DFT results

According to r2SCAN meta-GGA, AgIn with Al on 2 of 10 In sites (remark: it fails the test of stability) has a volume change relative to the constituent elements of -2.59 %, a formation enthalpy of 0.00466 eV/atom and an energy above competing phases of 0.051 eV/atom.

At the PBEsol+DMFT level, rhombohedral Ni₃PtSe₆ [#146] shows a γ of 11.83 mJ/(mol K²).

At the r²SCAN+U level, tetragonal CrErO₄ [#98] shows a S_vib at 50 K of 7.8 J/(mol K), a S_vib at 100 K of 31.8 J/(mol K), a S_vib at 200 K of 82.2 J/(mol K), a S_vib at 298 K of 123.0 J/(mol K), a S_vib at 600 K of 211.2 J/(mol K) and a S_vib at 1000 K of 283.2 J/(mol K).

At the PBEsol+DMFT level, triclinic Co₇PdPt₄ [#2] shows a γ of 226.9 mJ/(mol K²).

At the r2SCAN meta-GGA level, orthorhombic AlCuTa [#38] shows an E above hull of 36 meV/atom, an atomisation energy per atom of 5.44 eV/atom, a density of states at the Fermi level of 0.40 per eV per atom, a bare linear specific-heat coefficient γ_b of 2.85 mJ/(mol K²), a ρ_calc of 10.47 g/cc and a DFT+SOC formation energy of -0.296 eV/atom.

According to r2SCAN meta-GGA, monoclinic Pd₂La₅O₁₂ [#12] has an E above hull of 0.0 meV/atom, an atomisation energy per atom of 5.90 eV/atom, a density of states at the Fermi level of 0.38 per eV per atom, a bare linear specific-heat coefficient γ_b of 17.3 mJ/(mol K²) and a ρ_calc of 6.27 g/cc.

According to PBEsol+DMFT, trigonal In₃Ir₂Co [#164] has a γ of 33.456 mJ/(mol K²).

At the PBEsol+DMFT level, monoclinic Fe₇Hf₂ [#12] shows a γ of 130.14 mJ/(mol K²).

At the PBEsol+DMFT level, orthorhombic GaMo₃B₃ [#44] shows a γ of 6.832 mJ/(mol K²).

At the r2SCAN meta-GGA level, a-Fe₆₂Si₁₀B₂₈ (at.%) (remark: a learned potential made the glass) shows a S_vib(300 K) of 2.65 k_B per atom and a zero-point vibrational energy of 56.4 meV/atom.

At the r²SCAN, quasi-harmonic to first order, at constant pressure, with the electrons' part, if any level, YNi5Ge3 [Pnma] shows a r2SCAN isobaric heat capacity at 300 K of 216.9 J/(mol K).

At the r²SCAN+rVV10 level, rhombohedral Bi₆TeO₁₂ [#148] shows a S_vib at 50 K of 61 J/(mol K), a S_vib at 100 K of 167 J/(mol K), a S_vib at 200 K of 359 J/(mol K), a S_vib at 298 K of 505 J/(mol K), a S_vib at 600 K of 804 J/(mol K) and a S_vib at 1000 K of 1039 J/(mol K).

According to r2SCAN meta-GGA, monoclinic Sr₂AgB₂O₆ [#12] has a heat capacity at constant volume (50 K) of 43 J/(mol K), a heat capacity at constant volume (100 K) of 100 J/(mol K), a heat capacity at constant volume (200 K) of 160 J/(mol K), a heat capacity at constant volume (298 K) of 192 J/(mol K), a heat capacity at constant volume (600 K) of 240 J/(mol K) and a heat capacity at constant volume (1000 K) of 260 J/(mol K).

According to PBEsol+DMFT, monoclinic MoTi₂Te₆ [#12] has a γ of 28.107 mJ/(mol K²).

According to r2SCAN meta-GGA, rhombohedral Ag₇Sr₂ [#166] has an E above hull of 22 meV/atom, an atomisation energy per atom of 2.83 eV/atom, a density of states at the Fermi level of 0.48 per eV per atom, a bare linear specific-heat coefficient γ_b of 10.26 mJ/(mol K²) and a ρ_calc of 7.68 g/cc.

At the PBEsol+DMFT level, NiAl4Ga [P4/mmm] shows a γ of 3.930 mJ/(mol K²).